When Mn2CrCl6 (Pnnm) is calculated with r2SCAN meta-GGA, the largest atom-resolved magnetic moment is 4.38 μ_B, the μ0M is 0.00 T and the min(E_non-FM) − EFM is -41 meV per magnetic atom.